Calculated properties

Task: estimate the r²SCAN with HSE06 band edges result for interstitial Tl in TlCd(NO2)3 (space group R3).
Answer: transition level above valence band (+1/0) 2.51 eV and transition level below conduction band (+1/0) 1.35 eV